At the DFT-r2SCAN level, Na<sub>3</sub>Tl<sub>3</sub>IrO<sub>8</sub> (R-3m) shows a d<sub>NN</sub>(Ir–O) of 1.99 Å, a d<sub>NN</sub>(Tl–O) of 2.30 Å and a d<sub>NN</sub>(Na–O) of 2.42 Å.
At the r2SCAN with spin–orbit coupling level, electrons in the conduction band of La<sub>3</sub>YO<sub>6</sub> (Ia-3) shows a peak thermoelectric power factor per relaxation time at room temperature of 3.2 ×10¹⁰ W/(m K² s), a peak thermoelectric power factor per relaxation time at 600 K of 8.5 ×10¹⁰ W/(m K² s) and a peak thermoelectric power factor per relaxation time at 900 K of 15 ×10¹⁰ W/(m K² s).
According to DFT-r2SCAN, Hf<sub>2</sub>TiZnN (P4/mmm) has an imaginary part of the dielectric constant due to interband transitions at 3 eV of 18 and an imaginary part of the dielectric constant due to interband transitions at 5 eV of 6.8.
According to rVV10, Ca<sub>2</sub>LaO<sub>2</sub> (R-3m) has a compression modulus of 65 GPa.
At the DFT-HSE06 level, FrAgNpSe<sub>3</sub> (Cmcm) shows a calculated VBM–CBM gap of 1.81 eV.
At the DFT (LDA) level, Cd<sub>2</sub>GeSe<sub>4</sub> (I-42m) shows an E<sub>form</sub> of -0.40 eV atom⁻¹.
At the DFT-r2SCAN level, Cu<sub>3</sub>AsSe<sub>4</sub> (Pmn2<sub>1</sub>) shows a plasma energy of 0.91 eV, a root mean square (RMS) electron velocity on the Fermi surface of 2.07 ×10⁵ m/s, a resistivity–mean free path product (ρλ) of 131 ×10⁻¹⁶ Ω m², a plasma frequency along the direction where it is lowest of 0.80 eV, a maximum plasma frequency of 1.06 eV and a ρ × λ (best axis) of 102 ×10⁻¹⁶ Ω m².
At the DFT-r2SCAN level, Fe<sub>3</sub>AuO (Cmcm) shows a logarithmic volume derivative of the magnetic moment of 0.40 and a bulk modulus of 157 GPa.